Calculated properties

When FeNiPd6 intermetallic (P4/mmm, No. 123) is calculated with r²SCAN, the 400–700 nm absorption cross section per volume of a sphere in water in the small-particle limit is 14 μm²/μm³ and the 700–1350 nm absorption cross section per volume of a sphere in water in the small-particle limit is 3.2 μm²/μm³.
When lithium copper ruthenium fluoride (LiCuRuF6) (Pc, No. 7) is calculated with r²SCAN, the average volume per atom is 11 Å3/atom.
We ran r²SCAN on Rb5SiO4(OH) (C2/m) and found that its rms displacement of Si along the a axis at 298 K is 0.094 angstrom, its root-mean-square displacement of silicon atoms along b at 298 K is 0.108 angstrom, its square root of the c-axis mean-square displacement (MSD) of Si at 298 K is 0.099 angstrom, its rms displacement of O along the a axis at 298 K is 0.130 angstrom, its root-mean-square displacement of oxygen atoms along b at 298 K is 0.140 angstrom and its square root of the c-axis mean-square displacement (MSD) of O at 298 K is 0.136 angstrom.
When p-type carriers in rocksalt SnS (Fm-3m, No. 225) is calculated with HSE06 + spin-orbit coupling, the maximum PF/τ at 600 K with a Seebeck coefficient of at least 100 μV/K in magnitude is 24 ×10¹⁰ W/(m K² s) and the maximum PF/τ at 900 K with a Seebeck coefficient of at least 100 μV/K in magnitude is 51 ×10¹⁰ W/(m K² s).
When SnVSbO6 (P4_2nm, No. 102) is calculated with r2SCAN+U, the me* (∥ ab) is 0.37 m₀ and the effective mass of electrons along the crystallographic c axis is 0.34 m₀.
We ran PET-OMat-S (machine-learned potential) on ordered BaRh2GaAs0.5P0.5 (Amm2, No. 38) and found that its bulk modulus K is 60 GPa.
When lanthanum rhodium phosphide (La2Rh4P3) (I-4m2, No. 119) is calculated with r²SCAN, the stiffness matrix element C11 is 239 GPa, the stiffness matrix element C12 is 120 GPa, the stiffness matrix element C13 is 104 GPa, the stiffness matrix element C33 is 270 GPa, the stiffness matrix element C44 is 54.3 GPa and the stiffness matrix element C66 is 74.8 GPa.
When Sc2TeSe2 (Immm, No. 71) (calculated at 600 K) is calculated with r2SCAN+rVV10, the third-order anharmonic force in classically sampled thermal configurations as a percent of the harmonic force is 26, the percent 4-phonon contribution to τ⁻¹ of heat-carrying phonons is 22 and the percentage of lattice thermal conductivity from wave-like tunnelling is 7.